First-principles data

When Nb3Pt4Al2 (space group C2/m) is calculated with r2SCAN, the zz component of the Al electric-field-gradient tensor in its principal axis system is 0.83 ×10²¹ V/m², the η_Q(Al) is 0.50, the magnitude of C_Q(Al) is 2.96 MHz and the highest zero-field quadrupole resonance frequency of the Al nuclei is 0.850 MHz. When LaSeF (space group Pnma) is calculated with r²SCAN+rVV10, the zz component of the F electric-field-gradient tensor in its principal axis system is -1.21 ×10²¹ V/m² and the η_Q(F) is 0.37. When Ni3Fe (space group Cmmm, orthorhombic) is calculated with r2SCAN, the zz component of the Fe electric-field-gradient tensor in its principal axis system is -3.65 ×10²¹ V/m² and the η_Q(Fe) is 0.37. We ran r²SCAN+rVV10 on InBaLiSb2 (space group I-4m2, tetragonal) and found that its zz component of the Li electric-field-gradient tensor in its principal axis system is -0.057 ×10²¹ V/m², its η_Q(Li) is 0.00, its magnitude of C_Q(Li) is 0.055 MHz, its highest zero-field quadrupole resonance frequency of the Li nuclei is 0.028 MHz, its zz component of the Ba electric-field-gradient tensor in its principal axis system is 1.48 ×10²¹ V/m² and its η_Q(Ba) is 0.00.